## NaCa2IO6 [P21/c], electrons
HSE06 with spin–orbit coupling results
largest ratio of power factor to scattering time at 300 K: 3.2 ×10¹⁰ W/(m K² s)
largest ratio of power factor to scattering time at 600 K: 8.5 ×10¹⁰ W/(m K² s)
largest ratio of power factor to scattering time at 900 K: 14 ×10¹⁰ W/(m K² s)

## NbSe2Br2 [P-1], p-type carriers
r2SCAN with spin–orbit coupling results
remark: The undoped crystal's own electrons and holes change the coefficient by 10 μV/K or more up to 10¹⁸ per cm³ at 900 K, and the second set's often at heavier doping and lower temperature too. Those values hang on the gap, and on giving electrons and holes the same relaxation time. r2SCAN usually makes a gap too narrow. HSE06 gives these bands a gap of 1.84 eV
largest ratio of power factor to scattering time at 300 K: 9.6 ×10¹⁰ W/(m K² s)
largest ratio of power factor to scattering time at 600 K: 15 ×10¹⁰ W/(m K² s)
largest ratio of power factor to scattering time at 900 K: 15 ×10¹⁰ W/(m K² s)

## intermetallic Ta4W3Ru [C2/m]
MACE-MPA-0 (machine-learned potential) results
incompressibility: 293 GPa

## ordered Hf0.5Ti0.5C [R-3m]
DFT (r2SCAN) results
plasma frequency: 3.79 eV
root-mean-square Fermi velocity: 7.12 ×10⁵ m/s
ρ·λ: 25.1 ×10⁻¹⁶ Ω m²
smallest principal plasma frequency: 3.74 eV
ω_p,max: 3.89 eV
ρλ product along the best axis: 23.4 ×10⁻¹⁶ Ω m²

## Pb3SeTe2 [P-3m1]
DFT-PBEsol results
min. optical phonon freq. at Γ (imag. as negative): 45.16 cm⁻¹

## C3H5N3O2 [Pna21]
r2SCAN+rVV10 results
E above hull: 161 meV per atom
cohesive energy per atom: 4.64 eV atom⁻¹
density: 1.66 g/cm³

## cubic Zr3N4
MS2 results
formation energy from the elements: -1.63 eV atom⁻¹

## lithium lanthanum arsenide Li3LaAs2 [P-3m1]
DFT (r2SCAN) results
occupied As 4p band center relative to the valence band maximum: -1.77 eV

## UFe2Al10 [Cmcm], (001) surface
DFT (r2SCAN) results
surface energy γ: 1.35 J/m2

## AgHg2LuSe2S2 [Cm]
MS0 results
formation energy from the elements: -0.66 eV atom⁻¹

## AuSb [Fm-3m], wavelength: 633, thickness: 10
DFT (r2SCAN) results
minimum plasma energy over polarizations: 9.93 eV
second-largest principal plasma energy ħω_p as a fraction of the largest: 1
R(633 nm): 79 %
plasmonic figure of merit −ε′/ε″ at 633 nm: 1.25
lightness index L*: 90
redness (a*): 4

## sodium copper chloride Na2CuCl4 [C2/m]
DFT (r2SCAN) results
calculated band gap: 1.30 eV

## scandium oxide Sc4O5 [I4/m]
DFT-PBEsol results
DOS within ~0.4 eV of E_F: 0.296 states/eV per atom

## barium magnesium oxide BaMgO2 [P4/nmm], O vacancy defect, 2a site (0.75, 0.25, 0), most favorable growth conditions for the defect
r2SCAN with HSE06 band edges results
remark: further charges may be stable
energy of formation for net charge +2 with the electron chemical potential at the VBM: -5.36 eV
energy of formation for net charge +1 with the electron chemical potential at the VBM: -2.44 eV
energy of formation for net charge 0 with the electron chemical potential at the VBM: 1.16 eV

## IrTeO6 [R-3]
DFT (r2SCAN) results
shear modulus of elasticity: 98 GPa
elastic modulus: 229 GPa

## lead cadmium indium bromide PbCdIn2Br6 [P4mm]
r2SCAN+rVV10 results
electron effective mass: 0.41 mₑ